First-principles data

BaSrFe$_4$O$_8$ in P$\bar{3}$1m; r2SCANh; magnetic moment: 0.00 μB per formula unit
Cs2RuClBr5 in I4mm; mBEEF (remark: other calculations of this phase find no net moment); magnetic moment: 2.00 μB/formula unit
CrSb$_3$Se$_4$S$_4$ in C2/m; LDA (remark: another spin order may be lower); magnetic moment per formula unit: 1.71 μB
UNi$_2$As$_2$ in P4/nmm; BEEF-vdW (remark: other calculations of this phase find no net moment); total magnetization: 2.42 μB per formula unit
Pd$_2$O(SO$_4$) in I4$_1$/a; r2SCAN; net magnetic moment: 0.00 μB per formula unit
W$_3$Se$_4$Br$_4$ in P3m1; r2SCAN+rVV10; total magnetic moment per formula unit: 0.00 μB
Mn$_2$BiSb$_3$ in Fmm2; PBEsol (remark: another spin order may be lower); magnetic moment: 5.73 μB/formula unit
ZnAlPSe in R3m; r2SCAN; total spin moment: 0.00 μB/formula unit